With r²SCAN+rVV10 with HSE06 band edges, we obtain for NaNO3(10-14) on ferroelectric orthorhombic ZrO2(100), fit 2 a valence offset (film less substrate) of -0.580 eV and a conduction offset (film less substrate) of -0.951 eV. With r²SCAN+U, we obtain for monoclinic NpCaRa2O6 (No. 12) a field gradient Vzz (Ra) of -4.30 ×10²¹ V/m², a field gradient's asymmetry (Ra) of 0.67, a field gradient Vzz (Ca) of 0.194 ×10²¹ V/m², a field gradient's asymmetry (Ca) of 0.88, a quadrupole coupling size (Ca) of 0.191 MHz and a highest NQR line (Ca) of 0.038 MHz. Calculations on orthorhombic scandium oxybromide (No. 59) (for T = 300 K) with r²SCAN+rVV10 yield a cubic forces at classical thermal displacements percent of harmonic of 15, a four phonon percent of heat carrying phonons scattering of 18 and a tunnelling percent of conductivity of 3. With r²SCAN with HSE06 band edges, we obtain for Sb-site Mo in rhombohedral cesium hexafluoroantimonate (No. 148) a transition level above valence band (+1/0) of 4.18 eV, a transition level below conduction band (+1/0) of 3.67 eV, a transition level above valence band (0/-1) of 6.71 eV and a transition level below conduction band (0/-1) of 1.14 eV. With r2SCAN meta-GGA, we obtain for monoclinic SnNiBa (No. 14) a colour CIELAB (L*) of 73, a colour CIELAB (a*) of -1, a colour CIELAB (b*) of 5 and a colour CIELAB (C*) of 5. Calculations on orthorhombic NpRa2N3 (No. 67) with r2SCAN meta-GGA yield a formation energy of -1.00 eV per atom. With r2SCAN meta-GGA, we obtain for CaHg2 (P6/mmm) (remark: without LO-TO splitting) a highest zone-center phonon of 126 cm⁻¹. Calculations on the Bi 4f7/2 core level of BiNbO4 (Pnna) with HSE06 hybrid DFT yield a binding energy from the valence band top of 155.19 eV. Calculations on CsLiLa2Se4 (Cmcm) with r²SCAN+rVV10 yield a nearest neighbours (Li–Se) of 2.53 Å, a nearest neighbours (La–Se) of 2.97 Å and a nearest neighbours (Cs–Se) of 3.58 Å. With r²SCAN+U, we obtain for monoclinic NiAg2BaF6 (No. 14) an energy above hull of 77 meV/atom and a density of 5.72 g/cm³. Calculations on rhombohedral GaPb4Sb3O13 (No. 160) with r²SCAN + spin-orbit coupling yield a valence spin splitting of 1 meV and a conduction spin splitting of 0.00 meV. Calculations on tetragonal SnRhSr (No. 129) with r2SCAN meta-GGA yield a states at Fermi level with spin-orbit coupling of 0.72 per eV per atom. With r2SCAN meta-GGA, we obtain for MgCdS2 (I-42d) a gap slope with pressure of 60.4 meV/GPa, a theoretical gap slope with log volume of -3.63 eV, a theoretical least direct gap slope with log volume of -3.63 eV and a hydrostatic bulk modulus of 60.1 GPa. With MACE-MPA-0 (machine-learned potential), we obtain for HfNb5N6 (P-6m2) (remark: without LO-TO splitting) a highest zone-center phonon of 612 cm⁻¹. Calculations on tetragonal Pt6FeTi (No. 123) with r2SCAN meta-GGA yield a bulk modulus of 254 GPa. With r²SCAN + spin-orbit coupling, we obtain for monoclinic In3ScY2Te6 (No. 12) (remark: The undoped crystal's own electrons and holes change the coefficient by 10 μV/K or more up to 10¹⁹ per cm³ at 300 K, up to 10¹⁹ at 600 K and up to 10²⁰ at 900 K, and the second set's often at heavier doping and lower temperature too. Those values, of which some even have their sign reversed, hang on the overlap, and on giving electrons and holes the same relaxation time. r2SCAN can close a real gap. HSE06 gives these bands no gap) a undoped conductivity over relaxation time (300 K) of 7.1 ×10¹⁸ per Ω m s, a undoped conductivity over relaxation time (600 K) of 9.9 ×10¹⁸ per Ω m s and a undoped conductivity over relaxation time (900 K) of 13 ×10¹⁸ per Ω m s. With GFN1-xTB (tight binding), we obtain for rhombohedral Ti3N (No. 167) a shear modulus (Hill average) of 66.72 GPa, a Young's modulus (Hill average) of 178.6 GPa, an elastic constant C11 of 268.8 GPa, an elastic constant C12 of 143.5 GPa, an elastic constant C13 of 138.0 GPa and an elastic constant C33 of 283.9 GPa. Calculations on monoclinic Cr5Te2Se6 (No. 12) with r2SCAN meta-GGA yield a field gradient Vzz (Te) of -9.32 ×10²¹ V/m² and a field gradient's asymmetry (Te) of 0.83. Calculations on tetragonal In7CuLa2 (No. 99) with r2SCAN meta-GGA yield a colour CIELAB (L*) of 83, a colour CIELAB (a*) of 0.00, a colour CIELAB (b*) of -1 and a colour CIELAB (C*) of 1. With r²SCAN + spin-orbit coupling, we obtain for electron transport in orthorhombic Ba2LiSi3 (No. 70) (remark: The undoped crystal's own electrons and holes change the coefficient by 10 μV/K or more up to 10¹⁸ per cm³ at 300 K, up to 10²⁰ at 600 K and up to 10²⁰ at 900 K, and the second set's often at heavier doping and lower temperature too. Those values hang on the gap, and on giving electrons and holes the same relaxation time. r2SCAN usually makes a gap too narrow. HSE06 gives these bands a gap of 0.34 eV) a Seebeck coefficient at 300 K (doping 1e+18 per cm³) of -389 μV/K, a Seebeck coefficient at 300 K (doping 1e+19 per cm³) of -373 μV/K, a Seebeck coefficient at 300 K (doping 1e+20 per cm³) of -195 μV/K and a Seebeck coefficient at 300 K (doping 1e+21 per cm³) of -60 μV/K. Calculations on LaScH2ClI3 (P3m1) with r²SCAN+D3(BJ) yield a hole mass (harmonic mean over directions) of 2.036 m_e. With r²SCAN+rVV10 with HSE06 band edges, we obtain for La on Hg's site in HgZn2Se3 (Cc) (in the growth that favours it most) a formation energy with Fermi level in mid gap of 1.62 eV. Calculations on monoclinic Ga5Rh2La5 (No. 12) with r2SCAN meta-GGA yield an electrons per atom (filled shells, La 5d) of 2.1, a band centre from the Fermi level (filled shells, La 5d) of -2.01 eV, an electrons per atom (filled shells, La 4f) of 0.2, a band centre from the Fermi level (filled shells, La 4f) of -1.51 eV, an electrons per atom (filled shells, Rh 4d) of 8.3 and a band centre from the Fermi level (filled shells, Rh 4d) of -2.57 eV. With HSE06 hybrid DFT, we obtain for SnP2O7 (P21/c) a theoretical band gap of 6.25 eV.